Calculated properties

Compound	Space group	Functional	Resistivity times mean free path along worst axis [×10⁻¹⁶ Ω m²]
Th2AlH4	I4/mcm	r2SCAN	30.5
Ta2VRu5	Pbam	r2SCAN	29.6
Zr4AlPN2	P-6m2	r2SCAN	29.5
orthorhombic Al2GaMg5	Cmcm, no. 63	r2SCAN	12.9